Calculated properties

Q: What does r²SCAN with HSE06 band edges give for Sb on Zn's site in Li3Zn2SbO6 in C2/m (in the growth that favours it most) (remark: further charges may be stable)?
A: The formation energy in the +3 charge state with the Fermi level at the valence band maximum is -5.98 eV, the formation energy in the +2 charge state with the Fermi level at the valence band maximum is -2.80 eV and the formation energy in the +1 charge state with the Fermi level at the valence band maximum is -0.19 eV.

Task: estimate the r²SCAN+rVV10 with HSE06 band edges result for the Br_Se defect in AlCuP2Se6 in R3 (9b site (0.01, 0.35, 0.15), under growth conditions most favorable to the defect).
Answer: formation energy in the +1 charge state with the Fermi level at the valence band maximum 0.26 eV, formation energy in the 0 charge state with the Fermi level at the valence band maximum 1.34 eV and formation energy in the -1 charge state with the Fermi level at the valence band maximum 2.48 eV

Q: What does r²SCAN+rVV10 with HSE06 band edges give for the Zn_Sn defect in SnZn2Se4 in I-4 (Δμ at the growth limit of lowest defect ΔHf) (remark: further charges may be stable)?
A: The formation energy in the -1 charge state with the Fermi level at the valence band maximum is 2.26 eV and the formation energy in the -2 charge state with the Fermi level at the valence band maximum is 3.19 eV.

Task: estimate the r²SCAN+rVV10 with HSE06 band edges result for interstitial H in ICl3 in P21/c (in equilibrium with the phases into which the crystal would decompose).
Answer: formation energy in the +1 charge state with the Fermi level at the valence band maximum -0.29 eV, formation energy in the 0 charge state with the Fermi level at the valence band maximum 1.03 eV and formation energy in the -1 charge state with the Fermi level at the valence band maximum 3.02 eV

Task: estimate the r²SCAN with HSE06 band edges result for the Vac_Si defect in wurtzite-stannite MgCu2SiSe4 (Δμ at the growth limit of lowest defect ΔHf) (remark: further charges may be stable).
Answer: formation energy in the +2 charge state with the Fermi level at the valence band maximum 2.64 eV, formation energy in the +1 charge state with the Fermi level at the valence band maximum 2.92 eV, formation energy in the -2 charge state with the Fermi level at the valence band maximum 4.97 eV, formation energy in the -3 charge state with the Fermi level at the valence band maximum 6.78 eV and formation energy in the -4 charge state with the Fermi level at the valence band maximum 9.07 eV

Q: What does r²SCAN with HSE06 band edges give for O on S's site in Y2S3 in Pnma (site 4c at 0.27 0.25 0.19, in the growth that favours it most)?
A: The formation energy in the +2 charge state with the Fermi level at the valence band maximum is 1.23 eV and the formation energy in the 0 charge state with the Fermi level at the valence band maximum is 1.22 eV.

Q: What does r²SCAN+rVV10 with HSE06 band edges give for I on Te's site in BiTeI in P21/m (in equilibrium with the phases into which the crystal would decompose)?
A: The formation energy in the +1 charge state with the Fermi level at the valence band maximum is -0.61 eV and the formation energy in the -1 charge state with the Fermi level at the valence band maximum is 2.33 eV.

Q: What does r²SCAN with HSE06 band edges give for Mg on Cu's site in KCu4AsS4 in P21 (site 2a at 0.42 0.12 0.87, in the growth that favours it most)?
A: The formation energy in the +1 charge state with the Fermi level at the valence band maximum is -0.06 eV and the formation energy in the -1 charge state with the Fermi level at the valence band maximum is 3.04 eV.

Task: estimate the r²SCAN with HSE06 band edges result for the Al_Sc defect in AlScCO in P63mc (Δμ at the growth limit of lowest defect ΔHf).
Answer: formation energy in the 0 charge state with the Fermi level at the valence band maximum 0.64 eV

Task: estimate the r²SCAN+rVV10 with HSE06 band edges result for O on F's site in AgC6F5 in Cmcm (site 8g at 0.24 0.4 0.25, in the growth that favours it most).
Answer: formation energy in the 0 charge state with the Fermi level at the valence band maximum 0.79 eV and formation energy in the -1 charge state with the Fermi level at the valence band maximum 2.67 eV

Q: What does r²SCAN+rVV10 with HSE06 band edges give for the H_i defect in HgMg2Se3 in Cc (Δμ at the growth limit of lowest defect ΔHf)?
A: The formation energy in the +1 charge state with the Fermi level at the valence band maximum is 0.13 eV and the formation energy in the -1 charge state with the Fermi level at the valence band maximum is 3.62 eV.

Q: What does r²SCAN with HSE06 band edges give for the F_Te defect in Zn3TeS2 in Cc (Δμ at the growth limit of lowest defect ΔHf)?
A: The formation energy in the +1 charge state with the Fermi level at the valence band maximum is -0.22 eV, the formation energy in the 0 charge state with the Fermi level at the valence band maximum is 2.18 eV and the formation energy in the -1 charge state with the Fermi level at the valence band maximum is 3.47 eV.

Task: estimate the r²SCAN+rVV10 with HSE06 band edges result for C vacancy in C20H10F2N2O2 in P-1 (site 2i at 0.31 0.57 0.87, in equilibrium with the phases into which the crystal would decompose).
Answer: formation energy in the +1 charge state with the Fermi level at the valence band maximum 1.16 eV, formation energy in the 0 charge state with the Fermi level at the valence band maximum 0.82 eV and formation energy in the -1 charge state with the Fermi level at the valence band maximum 4.93 eV

Task: estimate the r²SCAN with HSE06 band edges result for the Vac_Y defect in YOF in Pnma (Δμ at the growth limit of lowest defect ΔHf) (remark: further charges may be stable).
Answer: formation energy in the +3 charge state with the Fermi level at the valence band maximum 3.31 eV, formation energy in the +2 charge state with the Fermi level at the valence band maximum 3.40 eV, formation energy in the +1 charge state with the Fermi level at the valence band maximum 4.65 eV, formation energy in the 0 charge state with the Fermi level at the valence band maximum 5.96 eV, formation energy in the -1 charge state with the Fermi level at the valence band maximum 7.83 eV and formation energy in the -2 charge state with the Fermi level at the valence band maximum 9.55 eV

Task: estimate the r²SCAN with HSE06 band edges result for the H_i defect in Ga3LaCaS7 in P21 (Δμ at the growth limit of lowest defect ΔHf).
Answer: formation energy in the +1 charge state with the Fermi level at the valence band maximum -0.66 eV and formation energy in the -1 charge state with the Fermi level at the valence band maximum 3.22 eV

Q: What does r²SCAN with HSE06 band edges give for the Sb_Nd defect in NdBa2SbO6 in R-3 (Δμ at the growth limit of lowest defect ΔHf)?
A: The formation energy in the -4 charge state with the Fermi level at the valence band maximum is 18.81 eV.

Task: estimate the r²SCAN+rVV10 with HSE06 band edges result for C on O's site in Cs2O2 in Immm (in the growth that favours it most).
Answer: formation energy in the 0 charge state with the Fermi level at the valence band maximum 4.33 eV and formation energy in the -1 charge state with the Fermi level at the valence band maximum 7.89 eV

Q: What does r²SCAN with HSE06 band edges give for the Mg_Ga defect in β-Ga2O3 (4i site, fractional coordinates 0.34, 0, 0.19, growth regime where this defect forms most readily) (remark: further charges may be stable)?
A: The formation energy in the +1 charge state with the Fermi level at the valence band maximum is 2.18 eV, the formation energy in the 0 charge state with the Fermi level at the valence band maximum is 1.83 eV and the formation energy in the -1 charge state with the Fermi level at the valence band maximum is 3.10 eV.

Task: estimate the r²SCAN with HSE06 band edges result for the Y_i defect in BiY3O3 in C2/m (Δμ at the growth limit of lowest defect ΔHf).
Answer: formation energy in the -3 charge state with the Fermi level at the valence band maximum 5.74 eV

Task: estimate the r²SCAN with HSE06 band edges result for Ce on Mg's site in MgGeN2 in Cm (site 2a at 0.25 0 0.75, in equilibrium with the phases into which the crystal would decompose) (remark: further charges may be stable).
Answer: formation energy in the +2 charge state with the Fermi level at the valence band maximum -0.34 eV and formation energy in the +1 charge state with the Fermi level at the valence band maximum 0.84 eV

Q: What does r²SCAN with HSE06 band edges give for Au on Ag's site in Ag3AuSeS in I213 (site 12b at 0.86 0 0.25, in the growth that favours it most)?
A: The formation energy in the 0 charge state with the Fermi level at the valence band maximum is 0.44 eV.

Q: What does r²SCAN+rVV10 with HSE06 band edges give for the Vac_Ba defect in SnBa3P3 in P21/c (site 4e, (x, y, z) = (0.23, 0.57, 0.2), μ limit with the lowest defect E_form) (remark: further charges may be stable)?
A: The formation energy in the -2 charge state with the Fermi level at the valence band maximum is 2.16 eV, the formation energy in the -3 charge state with the Fermi level at the valence band maximum is 3.90 eV and the formation energy in the -4 charge state with the Fermi level at the valence band maximum is 5.78 eV.

Q: What does r²SCAN with HSE06 band edges give for the H_i defect in Al2Fe3Si3 in P-1 (Δμ at the growth limit of lowest defect ΔHf) (remark: further charges may be stable)?
A: The formation energy in the +1 charge state with the Fermi level at the valence band maximum is 1.00 eV and the formation energy in the 0 charge state with the Fermi level at the valence band maximum is 1.45 eV.

Task: estimate the r²SCAN with HSE06 band edges result for Mn on Si's site in Si2ON2 in Cmc21 (in the growth that favours it most) (remark: further charges may be stable).
Answer: formation energy in the +1 charge state with the Fermi level at the valence band maximum 1.42 eV, formation energy in the 0 charge state with the Fermi level at the valence band maximum 2.98 eV, formation energy in the -1 charge state with the Fermi level at the valence band maximum 5.64 eV, formation energy in the -2 charge state with the Fermi level at the valence band maximum 9.79 eV and formation energy in the -3 charge state with the Fermi level at the valence band maximum 16.51 eV